SiO2 (Pna21)
functional: DFT (PBEsol)
unit-cell volume (Z = 4): 180.7 Å³